DFT results

1. perovskite GdInO₃: r2SCAN entropy of lattice vibrations at 50 K 11.0 J/(mol K), entropy of lattice vibrations at 100 K 35.0 J/(mol K), entropy of lattice vibrations at 200 K 81.5 J/(mol K), entropy of lattice vibrations at 298 K 119.0 J/(mol K), entropy of lattice vibrations at 600 K 197.0 J/(mol K), entropy of lattice vibrations at 1000 K 258.5 J/(mol K)
2. YbPdTl [#189]: r2SCAN energy above the hull (EAH) 0.0 meV/atom, cohesive energy 3.41 eV per atom, total density of states (TDOS) at EF 0.82 per eV per atom, Sommerfeld parameter γ from the bare DOS at EF 5.82 mJ/(mol K²), calculated density 11.98 g/cm3, spin-orbit-corrected formation energy per atom -0.710 eV per atom
3. Ti₅Pt₄Au [#123]: PBEsol+DMFT Sommerfeld coefficient γ 35.24 mJ/(mol K²)
4. HfTi₃N [#31]: r2SCAN+DMFT at 600 K with a fixed double counting percentage of magnetic-ion-derived states at the poorer edge of the DMFT gap Eg, reported as 0 if Eg is zero or set by a wide band 0.00 %, electronic heat capacity coefficient by DMFT 8.0 mJ/(mol K²)
5. CsRb₃Na₈ [#156]: r2SCAN energy above the hull (EAH) 5 meV/atom, cohesive energy 0.96 eV per atom, total density of states (TDOS) at EF 0.56 per eV per atom, Sommerfeld parameter γ from the bare DOS at EF 15.8 mJ/(mol K²), calculated density 1.45 g/cm3
6. Sr₄Rh₇P₆ [#229]: r2SCAN energy above the hull (EAH) 238 meV/atom, cohesive energy 4.71 eV per atom, total density of states (TDOS) at EF 0.26 per eV per atom, Sommerfeld parameter γ from the bare DOS at EF 10.5 mJ/(mol K²), calculated density 6.91 g/cm3
7. PdAg₂Zn₃ [#65]: r2SCAN energy above the hull (EAH) 36 meV/atom, cohesive energy 2.59 eV per atom, total density of states (TDOS) at EF 0.27 per eV per atom, Sommerfeld parameter γ from the bare DOS at EF 3.78 mJ/(mol K²), calculated density 9.58 g/cm3
8. Ge₃As₂P [#12]: r2SCAN+rVV10, harmonic band-edge frequency ratio f_upper/f_lower of the first phononic bandgap calculated with r2SCAN (1 if no gap exists) 1.09, r2SCAN zero-point vibrational energy 37.1 meV/atom, S_vib(298 K, r2SCAN) 186.0 J/(mol K)
9. Zr₄CrBi₂ [#140]: r2SCAN energy above the hull (EAH) 7 meV/atom, cohesive energy 4.75 eV per atom, total density of states (TDOS) at EF 0.18 per eV per atom, Sommerfeld parameter γ from the bare DOS at EF 2.94 mJ/(mol K²), calculated density 8.14 g/cm3, spin-orbit-corrected formation energy per atom -0.327 eV per atom
10. Hg₃Ga₂S₆ [#146]: r2SCAN+rVV10, quasi-harmonic to first order, at constant pressure, with the electrons' part, if any Cp(300 K) from r2SCAN 253 J/(mol K)
11. Tl₂PbPuSe₄ [#10]: r2SCAN+rVV10 energy above the hull (EAH) 14 meV/atom, cohesive energy 3.74 eV per atom, total density of states (TDOS) at EF 0.16 per eV per atom, Sommerfeld parameter γ from the bare DOS at EF 3.04 mJ/(mol K²), calculated density 8.21 g/cm3
12. BaPt₃GeSb [#63]: r2SCAN energy above the hull (EAH) 91 meV/atom, cohesive energy 4.95 eV per atom, total density of states (TDOS) at EF 0.37 per eV per atom, Sommerfeld parameter γ from the bare DOS at EF 5.22 mJ/(mol K²), calculated density 10.13 g/cm3, spin-orbit-corrected formation energy per atom -0.648 eV per atom
13. MnFe2Ni9 [P4/mmm]: r2SCAN energy above the hull (EAH) 0.0 meV/atom, cohesive energy 4.70 eV per atom, total density of states (TDOS) at EF 0.46 per eV per atom, Sommerfeld parameter γ from the bare DOS at EF 13.1 mJ/(mol K²), calculated density 8.77 g/cm3
14. TaMnPt2 [Pmmm]: r2SCAN energy above the hull (EAH) 56 meV/atom, cohesive energy 6.31 eV per atom, total density of states (TDOS) at EF 0.41 per eV per atom, Sommerfeld parameter γ from the bare DOS at EF 3.92 mJ/(mol K²), calculated density 16.85 g/cm3, spin-orbit-corrected formation energy per atom -0.659 eV per atom
15. Zr3Ti3Ga2 [P-6m2]: PBEsol+DMFT Sommerfeld coefficient γ 19.704 mJ/(mol K²)
16. CdSnAsP [#9], element: Sn: harmonic phonons in HSE06 (as a correction to r2SCAN's) HSE06 ratio of the top to the bottom of the first phonon gap (1 if gapless) 1.09, E_ZPE from HSE06 phonons 32.1 meV/atom, phonon entropy at 298 K calculated with the HSE06 hybrid functional 142.8 J/(mol K), lattice heat capacity at 298 K from HSE06 harmonic phonons 92.8 J/(mol K), average vibrational frequency of Sn (HSE06) 137 cm^-1, HSE06-calculated mean force constant of the tin sublattice 178 N/m